DFT results

Within PBEsol, MgMnSn2O6 (R3) is found to have a unit-cell volume (hexagonal axes, Z = 3) of 349.1 Å³ and a volume per atom of 11.64 Å³. V2IrC (R3m) was studied in r2SCAN, where its unit cell volume (hexagonal axes, 12 atoms) equals 136.6 Å³ and its volume per atom equals 11.38 Å³.